monoclinic ZnCd$_2$Te$_3$ [C2]
functional: r2SCAN meta-GGA
unit cell volume: 788.5 Å³
number of formula units Z: 4
volume per atom: 32.85 Å³

trigonal Zn$_2$HgCd$_3$Se$_6$ [P3m1]
functional: r²SCAN+D3(BJ)
unit cell volume: 316.7 Å³
number of atoms in the cell: 12

tetragonal Sn$_4$IrRh$_3$Ba$_2$ [P-4m2]
functional: r2SCAN meta-GGA
unit cell volume (10 atoms): 233.1 Å³

rhombohedral Ba$_2$AsI [R-3m]
functional: PET-OMAD-S (machine-learned potential)
unit cell volume (hexagonal axes, 12 atoms): 485.3 Å³

tetragonal Ag$_5$Pd$_2$Nd [I4/mmm]
functional: r2SCAN meta-GGA
unit cell volume: 581.1 Å³
number of formula units Z: 4

tetragonal PbMgCs$_2$Te$_4$ [I-42m]
functional: TPSS
unit cell volume (Z = 2): 656.1 Å³

tetragonal ZnHgSiTe$_4$ [I-4]
functional: PET-OMAD-S (machine-learned potential)
unit cell volume (Z = 2): 438.2 Å³
volume per atom: 31.30 Å³

trigonal Bi$_2$TeSe [P3m1]
functional: PBE+D3(BJ)
unit cell volume: 374.9 Å³
number of atoms in the cell: 12
volume per atom: 31.24 Å³

Ba2RuCuN [P4/mmm]
functional: HSEsol
unit cell volume: 119.1 Å³
number of atoms in the cell: 5
volume per atom: 23.82 Å³

hexagonal ZrCs$_2$PCl [P-6m2]
functional: PET-OMat-S (machine-learned potential)
unit cell volume: 203.0 Å³
number of formula units Z: 1

lutetium hafnate pyrochlore
functional: r2SCAN meta-GGA
unit cell volume (88 atoms): 1113 Å³

tetragonal CaSr$_4$Ba [P4/mmm]
functional: DFT (PBEsol)
unit cell volume (6 atoms): 304.3 Å³

monoclinic GaAgSeSO$_8$ [Cm]
functional: DFT (PBEsol)
unit cell volume: 311.3 Å³
number of formula units Z: 2
volume per atom: 12.97 Å³

tetragonal Ni$_2$BaP$_2$ [I4/mmm]
functional: vdW-DF-C09
unit cell volume (Z = 2): 178.1 Å³
volume per atom: 17.81 Å³

NaCl-type indium phosphide
functional: GFN1-xTB (tight binding)
unit cell volume: 160.6 Å³
number of formula units Z: 4

rhombohedral Pt$_3$PdSi$_4$S$_4$ [R3]
functional: r²SCAN+rVV10
unit cell volume (hexagonal axes): 583.6 Å³
number of atoms in the cell: 36

tetragonal Au$_2$Lu [I4/mmm]
functional: DFT (PBE)
unit cell volume (6 atoms): 122.2 Å³

orthorhombic ReMo$_3$S$_8$ [Imm2]
functional: PBE+D3(BJ)
unit cell volume: 411.7 Å³
number of formula units Z: 2

tetragonal NiTa$_2$H$_2$ [I-4]
functional: r2SCAN meta-GGA
unit cell volume (Z = 4): 205.6 Å³
volume per atom: 10.28 Å³

cubic Laves phase ytterbium dialuminide
functional: PET-OMATPES (a learned potential that was trained on r²SCAN), at its own relaxed structure and not DFT's
unit cell volume (Z = 8): 472.1 Å³
volume per atom: 19.67 Å³

triclinic Mn$_8$Ca$_5$Sr$_3$O$_{21}$ [P1]
functional: r²SCAN+U
unit cell volume (37 atoms): 445.9 Å³

rhombohedral BiAgP$_2$Se$_6$ [R-3]
functional: r²SCANh
unit cell volume (hexagonal axes, Z = 6): 1631 Å³

Sn2S3Se [Pm]
functional: PBE+D3(BJ)
unit cell volume: 280.8 Å³
number of formula units Z: 2

cubic Os$_2$ZrHf [Fm-3m]
functional: r²SCAN+rVV10
unit cell volume (16 atoms): 274.2 Å³

tetragonal Cd$_3$HgTe$_4$ [I-42m]
functional: DFT (PBEsol)
unit cell volume (16 atoms): 548.9 Å³
volume per atom: 34.31 Å³

orthorhombic Al$_2$O$_3$ (alumina) [Pnma]
functional: PET-MAD-S 1.6 (machine-learned potential)
unit cell volume: 211.5 Å³
number of atoms in the cell: 20

AgSn2Sb [R-3m]
functional: PET-OMat-S (machine-learned potential)
unit cell volume (hexagonal axes, Z = 3): 323.9 Å³

tetragonal NbBiPb$_2$O$_6$ [P4/mmm]
functional: r²SCAN+rVV10
unit cell volume: 150.2 Å³
number of formula units Z: 1

HfSi2C3 [P3m1]
functional: r²SCAN+rVV10
unit cell volume: 69.07 Å³
number of formula units Z: 1
volume per atom: 11.51 Å³

orthorhombic Ni$_8$Th$_3$Y [Fmmm]
functional: r2SCAN meta-GGA
unit cell volume (Z = 4): 856.3 Å³

orthorhombic SnGe [Pmna]
functional: r2SCAN meta-GGA
unit cell volume (8 atoms): 229.4 Å³
volume per atom: 28.68 Å³

monoclinic MnPdTe$_2$Se$_2$ [P2/m]
functional: DFT (PBEsol)
unit cell volume: 131.0 Å³
number of atoms in the cell: 6
volume per atom: 21.83 Å³